Computed values

- tetragonal GaIr₂LaSi [I4mm]: r2SCAN meta-GGA permittivity at 633 nm (ε1) 4.4, permittivity at 633 nm (ε2) 18
- orthorhombic Cd₂Eu₅Sb₅F [Cmcm]: r2SCAN+rVV10 permittivity at 633 nm (ε1) 12, permittivity at 633 nm (ε2) 5.3
- tetragonal BiPd₂Hf [P4/mmm]: r2SCAN meta-GGA permittivity at 633 nm (ε1) 1.2, permittivity at 633 nm (ε2) 23
- trigonal ScMn₂Sr₃O₉ [P3̄m1]: r2SCAN+U permittivity at 633 nm (ε1) 5.6, permittivity at 633 nm (ε2) 0.05